## Cu$_2$AgAu$_8$ intermetallic (space group Cmmm)
r2SCAN results
number of electrons in occupied 3d states per Cu atom: 9.8
occupied Cu 3d band center relative to the Fermi level: -2.51 eV
number of electrons in occupied 4d states per Ag atom: 9.9
occupied Ag 4d band center relative to the Fermi level: -4.53 eV
number of electrons in occupied 5d states per Au atom: 9.8
occupied Au 5d band center relative to the Fermi level: -4.21 eV

## Ba$_3$Ag$_4$Al$_2$ intermetallic (space group C2/m)
r2SCAN results
number of electrons in occupied 5p states per Ba atom: 6.0
occupied Ba 5p band center relative to the Fermi level: -14.13 eV
number of electrons in occupied 4d states per Ag atom: 9.8
occupied Ag 4d band center relative to the Fermi level: -5.08 eV
number of electrons in occupied 3p states per Al atom: 2.8
occupied Al 3p band center relative to the Fermi level: -1.83 eV

## actinium iridium bromide (Ac$_2$IrBr) (space group R$\bar{3}$m)
r²SCAN+rVV10 results
number of electrons in occupied 4p states per Br atom: 5.3
occupied Br 4p band center relative to the Fermi level: -5.64 eV

## Zr4NiGa (space group I422)
r2SCAN results
number of electrons in occupied 4p states per Ga atom: 2.6
occupied Ga 4p band center relative to the Fermi level: -2.33 eV